Simulation summary

Formula	Space group	Method	States at the Fermi level [per eV per atom]
BaZn3Al2	Cmcm	r2SCAN meta-GGA	0.28
PrTiGe	P4/nmm	r2SCAN meta-GGA	0.50
CrIr4Ga3	P4/mmm	r2SCAN meta-GGA	0.26
Ba4PdBi	C2/c	r2SCAN meta-GGA	0.65
LaScCu10	Pmmm	r2SCAN meta-GGA	0.54
Ca3MgGa2	P4/mmm	r2SCAN meta-GGA	0.53
Y6InGe2Se3	C2/m	r2SCAN+rVV10	0.34
TiCrPt6	P4/mmm	r2SCAN meta-GGA	0.83